Task: estimate the PBEsol+DMFT at 600 K with a fixed double counting result for the Co-Sn compound CoSn$_{2}$ (space group I4/mcm, no. 140) (double counting: fixed, kelvin: 600).
Answer: DMFT magnetic-ion character of the band-edge states (lesser of the two edge values, 0 if there is no gap or a broad band defines it) 0.0 %

Q: What does DFT-r2SCAN give for CaFeIrSi2 (space group I-4m2)?
A: The enthalpy of formation is -0.7 eV/atom.

Q: What does DFT-PBEsol give for rock-salt SnTe (space group Fm-3m) (at 3 GPa)?
A: The longitudinal sound speed in the polycrystalline material is 3.899 km/s, the isotropic aggregate V$_{S}$ is 2.203 km/s and the elastic-constant Debye temperature T$_{D}$ is 236.5 K.
In the lab, SnTe (Fm-3m) at ambient pressure shows a longitudinal speed of sound of 3.23 km/s (298 K) and a transverse speed of sound of 1838 m/s. In the lab, SnTe (cubic NaCl, Fm-3m) at ambient pressure shows a Debye temperature of 175 K (calorimetric, 3-D Debye fit to heat capacity, 50 K to room temperature).

Q: What does DFT-PBE give for La$_{5}$SbSe$_{4}$ (space group I4/mmm, no. 139) (element: F)?
A: The unsigned volume change on fluorine uptake, per atom taken up is 6.4 Å3.

Q: What does DFT-HSE06 give for MgCaRb$_{3}$SbO$_{6}$ (space group C2, no. 5)?
A: The calculated smallest direct gap is 4.62 eV.

Task: estimate the PET-OMat-S+D3(BJ) (machine-learned potential) result for YScAlN3 (space group P3m1) (remark: without LO-TO splitting).
Answer: ω$_{max}$(Γ) 668 cm⁻¹

Task: estimate the DFT-r2SCAN result for the Gd-Rh-Tl compound GdRh$_{5}$Tl$_{4}$ (space group P4/m, no. 83).
Answer: enthalpy of formation -0.2 eV/atom

Q: What does r2SCAN+rVV10 give for cesium gold oxide (CsAuO) (space group Cmcm, no. 63)?
A: The density is 7.56 g/cc, the energy relative to competing phases is 70 meV atom⁻¹ and the E$_{coh}$ is 3.36 eV/atom.
In experiments on CsAuO (tetragonal, KAgO type, I-4), the density is 7.21 g/cm³ (X-ray).

Q: What does DFT-r2SCAN give for trigonal LaPrN2 (space group P3m1)?
A: The density is 6.00 g/cc.

Q: What does DFT-PBE give for neutral N on the C site (N$_{C}$) in Ti$_{2}$CN (space group R$\bar{3}$m, no. 166) (28-atom supercell, elemental reference states) (remark: doubtful: it includes the strain energy of another functional's geometry)?
A: The formation energy is -1.7 eV.

Task: estimate the DFT-r2SCAN result for calcium zinc titanium oxide (Ca$_{5}$ZnTi$_{6}$O$_{18}$) (space group P3, no. 143).
Answer: mean atomic volume 11 Å³/atom

Q: What does r2SCAN+U give for CoLiSbO$_{4}$ (space group P31m, no. 157)?
A: The spin-spiral energy gain over the lowest collinear state is 0.0 meV per magnetic atom, the magnitude of the spin-spiral wave vector q is 0 ° per nm and the spin-spiral turn angle between the closest neighbors that turn, measured from collinear alignment is 0.00 deg.

Task: estimate the DFT-HSE06 result for Pb$_{2}$GeCl$_{6}$ (space group P2$_{1}$/c, no. 14).
Answer: calculated smallest direct gap 4.57 eV

Task: estimate the HSE03 result for lead hydride (PbH$_{2}$) (space group P4$_{2}$/mnm, no. 136).
Answer: calculated energy gap 0.0 eV

Q: What does DFT-HSE06 give for thallium molybdenum fluoride (TlMo$_{2}$F$_{7}$) (space group I4/mmm, no. 139)?
A: The calculated energy gap is 3.4 eV.

Task: estimate the r2SCAN+U fit to orders, Monte Carlo result for CoCrO(PO4) (space group C2/c) (transition: Néel).
Answer: Néel temperature from energy mapping 71 K

Task: estimate the DFT-HSE06 result for sodium beryllium antimonide (NaBeSb) (space group P6$_{3}$/mmc, no. 194).
Answer: calculated energy gap 1.4 eV

Q: What does DFT-r2SCAN give for molybdenum technetium phosphide (MoTcP$_{2}$) (space group P$\bar{6}$m2, no. 187)?
A: The r2SCAN resistivity of a square wire of width 8 nm at 300 K is 26.8 uOhm cm.

Q: What does DFT-PBEsol give for Si$_{5}$C$_{3}$Ge$_{2}$ (space group Cm, no. 8)?
A: The DOS near E$_{F}$ (about ±0.4 eV) is 0.132 states/eV per atom.

Q: What does DFT-r2SCAN give for rubidium cadmium arsenide (RbCd$_{4}$As$_{3}$) (space group P4/mmm, no. 123) (temperature: 300, doping: 20)?
A: The n-type N$_{v}$*K* at 300 K and a carrier density of 10²⁰ cm⁻³ is 4.4, the thermoelectric power factor (PF) anisotropy ratio, best/worst axis, with electron doping optimized for the best axis (T = 300 K) is 4.8, the Fermi surface complexity factor at 300 K for a hole concentration of 10²⁰ cm⁻³ is 0.8 and the p-type PF_best/PF_worst at 300 K and the optimal doping for the best axis is 152.9.

Q: What does DFT-r2SCAN give for the Li-Cu-Sn compound LiCu$_{2}$Sn (space group Pmmn, no. 59)?
A: The density is 7.23 g/cc, the E$_{coh}$ is 3.30 eV/atom and the DOS at E$_{F}$ is 0.258 per eV per atom.

Task: estimate the DFT-PBEsol result for HfGeO4 (space group P2/c).
Answer: static k value 14

Task: estimate the phonons alone in r2SCAN, at 300 K result for β1-ZnNi.
Answer: r2SCAN electron mean free path at 300 K 28.1 nm

Task: estimate the LDA against the same mixture result for Ca$_{2}$SiB$_{7}$ (space group Pmc2$_{1}$, no. 26) (compare: mixture).
Answer: formation energy with respect to competing phases (LDA) -1 meV atom⁻¹